DFT results

LaRhAl$_{6}$ [P4/mmm, no. 123], (102) slab, Al termination above 2 Al by r²SCAN => change in distance of the outermost Al atoms from the slab midplane on relaxation -0.53 Å
Ru$_{2}$Si [C2/m, no. 12], (100) slab, Ru termination above Si by r²SCAN => change in distance of the outermost Ru atoms from the slab midplane on relaxation -0.15 Å
Nb$_{5}$Mn$_{4}$P$_{4}$ [I4/m, no. 87], (121) slab, Mn termination above P and Mn by r²SCAN => change in distance of the outermost Mn atoms from the slab midplane on relaxation 0.02 Å
TiNb$_{5}$Ir$_{2}$ [P$\bar{4}$m2, no. 115], (110) slab, half a layer of TiNb termination above 2 Nb by r²SCAN => change in distance of the outermost Ti atoms from the slab midplane on relaxation -0.25 Å, change in distance of the outermost Nb atoms from the slab midplane on relaxation -0.31 Å
Ca$_{3}$Cu$_{2}$Al$_{7}$ [R$\bar{3}$m, no. 166], (0001) slab, half a layer of Al termination above Ca by r²SCAN => change in distance of the outermost Al atoms from the slab midplane on relaxation -0.15 Å
Nb$_{2}$Si [Pnma, no. 62], (210) slab, Si termination above Nb by r²SCAN => change in distance of the outermost Si atoms from the slab midplane on relaxation 0.03 Å
Ba2NiReO6 [Fm-3m], (110) surface, ending in 2 O over Ba2NiReO2 by r²SCAN => change in distance of the outermost O atoms from the slab midplane on relaxation -0.13 Å
BiTe [P$\bar{3}$m1, no. 164], (0001) slab, Te termination above Bi, Te, Bi, Te and Bi by r2SCAN+rVV10 => change in distance of the outermost Te atoms from the slab midplane on relaxation 0.00 Å
YFe$_{6}$Ga$_{6}$ [Immm, no. 71], (011) slab, half a layer of Fe termination above 2 Ga by r²SCAN => change in distance of the outermost Fe atoms from the slab midplane on relaxation -0.15 Å
La$_{3}$Pd$_{4}$Ge$_{4}$ [Immm, no. 71], (010) slab, La$_{3}$Pd$_{4}$Ge$_{4}$ termination above La$_{3}$Pd$_{4}$Ge$_{4}$ by r²SCAN => change in distance of the outermost Pd atoms from the slab midplane on relaxation -0.23 Å, change in distance of the outermost Ge atoms from the slab midplane on relaxation 0.11 Å
BaHg [Pm$\bar{3}$m, no. 221], (111) slab, half a layer of Hg termination above Ba by r²SCAN => change in distance of the outermost Hg atoms from the slab midplane on relaxation -0.42 Å
B2 YIn [Pm$\bar{3}$m, no. 221], (110) slab, YIn termination above YIn by r²SCAN => change in distance of the outermost Y atoms from the slab midplane on relaxation 0.08 Å, change in distance of the outermost In atoms from the slab midplane on relaxation 0.08 Å
La$_{2}$Co$_{2}$Ga$_{2}$C [C2/m, no. 12], (20$\bar{1}$) slab, Ga termination above Co by r²SCAN => change in distance of the outermost Ga atoms from the slab midplane on relaxation 0.01 Å
MgTaCoIr [F$\bar{4}$3m, no. 216], (110) slab, MgTaCoIr termination above MgTaCoIr by r²SCAN => change in distance of the outermost Mg atoms from the slab midplane on relaxation 0.36 Å, change in distance of the outermost Ta atoms from the slab midplane on relaxation -0.13 Å, change in distance of the outermost Ir atoms from the slab midplane on relaxation -0.13 Å, change in distance of the outermost Co atoms from the slab midplane on relaxation -0.15 Å
Ba$_{2}$SnTe$_{2}$Se$_{2}$ [P2$_{1}$/m, no. 11], (010) slab, Se termination above Ba$_{2}$SnTe$_{2}$ by r2SCAN+rVV10 => change in distance of the outermost Se atoms from the slab midplane on relaxation -0.09 Å
PbFCl-type NdSeF, (101) slab, Se termination above F by r²SCAN => change in distance of the outermost Se atoms from the slab midplane on relaxation 0.03 Å
Nb7Ni6 [R-3m], (01-12) surface, ending in NbNi2 over Nb by r²SCAN => change in distance of the outermost Ni atoms from the slab midplane on relaxation -0.16 Å, change in distance of the outermost Nb atoms from the slab midplane on relaxation -0.17 Å
Bi$_{2}$O$_{2}$(TeO$_{3}$) [Aem2, no. 39], (120) slab, Te termination above BiO by r2SCAN+rVV10 => change in distance of the outermost Te atoms from the slab midplane on relaxation -0.38 Å
Cu$_{2}$FeGeS$_{4}$ [I$\bar{4}$2m, no. 121], (001) slab, half a layer of Cu termination above 2 S by r²SCAN => change in distance of the outermost Cu atoms from the slab midplane on relaxation -1.05 Å
PtCuIn$_{4}$ [P4/mmm, no. 123], (100) slab, half a layer of CuIn$_{2}$ termination above PtIn$_{2}$ by r²SCAN => change in distance of the outermost Cu atoms from the slab midplane on relaxation -0.17 Å, change in distance of the outermost In atoms from the slab midplane on relaxation -0.09 Å
(110) HfNbO4 surface [I4_1md], terminated by 2 O over HfNb by r²SCAN => change in distance of the outermost O atoms from the slab midplane on relaxation 0.06 Å
α-V$_{5}$As$_{3}$, (101) slab, V termination above As by r²SCAN => change in distance of the outermost V atoms from the slab midplane on relaxation -0.28 Å
CdZn$_{3}$S$_{4}$ [P$\bar{4}$3m, no. 215], (100) slab, half a layer of Zn termination above 2 S by r²SCAN => change in distance of the outermost Zn atoms from the slab midplane on relaxation -1.07 Å
V$_{2}$W$_{2}$Mo$_{3}$ [C2/m, no. 12], (100) slab, V termination above Mo by r²SCAN => change in distance of the outermost V atoms from the slab midplane on relaxation -0.26 Å